{"formula": "RhAs2", "sg": "P21/c", "case": "temperature: 300, doping: 20", "xc": "r2SCAN's bands with HSE06's correction to the gap (with spin-orbit coupling)", "calculated Eg with SOC (negative values indicate band overlap) [eV]": 0.69}